CrCdInF6 (P312) by LDA+U => unit-cell volume 142.0 Å³, number of formula units Z 1, volume per atom 15.78 Å³
monoclinic BiIn₃S₆ (P2₁/m, No. 11) by r2SCAN meta-GGA => unit-cell volume 481.2 Å³, number of formula units Z 2, volume per atom 24.06 Å³
rhombohedral NaCrSe₂ (R3̄m, No. 166) by SevenNet-0 (machine-learned potential) => unit-cell volume (hexagonal axes) 253.1 Å³, number of atoms in the cell 12
tetragonal K₄Li₂Cd₂S₅ (I4̄m2, No. 119) by r²SCAN+rVV10 => unit-cell volume (26 atoms) 615.2 Å³
tetragonal AuIn₅ (P4/mmm, No. 123) by r2SCAN meta-GGA => unit-cell volume (6 atoms) 146.4 Å³
TlNiCo3O8 (C2/m) by r²SCAN+U => unit-cell volume 302.4 Å³, number of atoms in the cell 26
tetragonal PuOs₂Ge₂ (I4/mmm, No. 139) by DFT (PBEsol) => unit-cell volume (Z = 2) 174.0 Å³
tetragonal MnCo₆Pt (P4/mmm, No. 123) by MACE-MPA-0 (machine-learned potential) => unit-cell volume (Z = 1) 94.26 Å³
tetragonal Mn₂CoNi (P4/mmm, No. 123) by MEAM (force field) (remark: doubtful: it relaxed to a cell whose proportions differ from the given one's by over 8%) => unit-cell volume 45.94 Å³, number of atoms in the cell 4
tetragonal Ga₄GeSb₂Se (I4̄2m, No. 121) by vdW-DF2 => unit-cell volume (Z = 2) 486.1 Å³
orthorhombic MoS₅ (Cmcm, No. 63) by rev-vdW-DF2 => unit-cell volume (Z = 4) 488.2 Å³
KSbTe2 (R-3m) by r²SCAN+rVV10 => unit-cell volume (hexagonal axes, Z = 3) 420.6 Å³, volume per atom 35.05 Å³
orthorhombic RbCuZrSe₃ (Cmcm, No. 63) by HSEsol => unit-cell volume 592.3 Å³, number of formula units Z 4
LaSc2S4 (Cmcm) by r²SCAN+rVV10 => unit-cell volume 589.1 Å³, number of formula units Z 4
tetragonal HgCd₂ZnTe₄ (I4̄, No. 82) by DFT (PBEsol) => unit-cell volume 520.5 Å³, number of formula units Z 2
rhombohedral Mn₃OsIr₈B₄ (R3m, No. 160) by r2SCAN meta-GGA => unit-cell volume (hexagonal axes) 594.2 Å³, number of atoms in the cell 48
trigonal Sn₃S₂Se (P3̄m1, No. 164) by MACE-MPA-0 (machine-learned potential) => unit-cell volume (6 atoms) 156.0 Å³
L12 Sc₃In by DFT (PBEsol) => unit-cell volume 88.41 Å³, number of formula units Z 1
orthorhombic MgIr₅B₃ (Imm2, No. 44) by r2SCAN meta-GGA => unit-cell volume 227.5 Å³, number of atoms in the cell 18
cubic MgZnSc₄Se₈ (F4̄3m, No. 216) by r2SCAN meta-GGA => unit-cell volume 1365 Å³, number of formula units Z 4
monoclinic ordered Cs₀.₅Rb₀.₅GaS₂ (C2, No. 5) by DFT (PBE) => unit-cell volume 510.6 Å³, number of atoms in the cell 16, volume per atom 31.91 Å³
rhombohedral KAlS₂ (R3̄m, No. 166) by r2SCAN meta-GGA => unit-cell volume (hexagonal axes) 245.3 Å³, number of atoms in the cell 12
triclinic Sn₂S₃Se (P1̄, No. 2) by r²SCAN+D3(BJ) => unit-cell volume 289.6 Å³, number of formula units Z 2
delafossite ScCuO₂ (R3̄m, No. 166) by HSE06 hybrid DFT => unit-cell volume (hexagonal axes, 12 atoms) 154.4 Å³
monoclinic Sc₂Mn₂Ga₂C (C2/m, No. 12) by DFT (PBEsol) => unit-cell volume (Z = 2) 198.7 Å³
orthorhombic CrCo₄Ga₃ (Pmmm, No. 47) by DFT (PBEsol) => unit-cell volume (Z = 1) 92.17 Å³
orthorhombic TiZr₂C₂ (Immm, No. 71) by GAM => unit-cell volume 142.7 Å³, number of formula units Z 2, volume per atom 14.27 Å³
trigonal CsZnSbCl₆ (P312, No. 149) by DFT (PBEsol) => unit-cell volume (Z = 1) 294.4 Å³
tetragonal Sr₄SbPBr₂ (I4̄m2, No. 119) by r²SCAN+SOC => unit-cell volume (16 atoms) 548.0 Å³, volume per atom 34.25 Å³
trigonal CuWTe₂Cl (P3m1, No. 156) by HSE06+D3 => unit-cell volume (5 atoms) 106.8 Å³
takedaite (calcium orthoborate) by r²SCAN0 => unit-cell volume (hexagonal axes, 66 atoms) 750.4 Å³
cubic Sr₂Pb (Fm3̄m, No. 225) by PET-OMAD-S (machine-learned potential) => unit-cell volume 510.3 Å³, number of atoms in the cell 12